AlGa2N2P (P3m1) by HSE06 -> cell volume V (6 atoms) 82.68 Å³
AlPtY2 (Amm2) by r2SCAN -> volume of the conventional unit cell (Z = 2) 189.3 Å³
SnZnSb2 (R3m) by r2SCAN -> unit-cell volume (hexagonal axes) 378.0 Å³, number of formula units Z 3
YGeTe3 (P2_1/m) by r2SCAN+rVV10 -> unit cell volume 320.3 Å³, number of atoms in the cell 10, volume per atom 32.03 Å³
Zn3CaO4 (R3m) by PBEsol -> unit cell volume (hexagonal axes, Z = 3) 311.3 Å³
AuCsP2 (C2/m) by r2SCAN+rVV10 -> volume of the unit cell 457.9 Å³, number of formula units Z 4
ZnOsHf2 (Fm-3m) by PBEsol -> cell volume V (Z = 4) 274.7 Å³, volume per atom 17.17 Å³
orthorhombic Cu3YBa2O7 by MS2 -> cell volume 171.9 Å³, number of formula units Z 1
Pb4S3Te (Cmmm) by r2SCAN-L -> cell volume V 460.4 Å³, number of formula units Z 2
CdZn2Sn3S3Se3 (P31m) by r2SCAN -> cell volume 348.8 Å³, number of formula units Z 1, volume per atom 29.07 Å³
Mo2WSi6 (C222) by PET-OMAD-S+D3(BJ) (machine-learned potential) -> volume of the unit cell 231.0 Å³, number of formula units Z 2, volume per atom 12.83 Å³
ordered Zn0.25Hg0.75Se (Amm2) by vdW-DF3-opt2 -> unit cell volume 471.3 Å³, number of atoms in the cell 16, volume per atom 29.46 Å³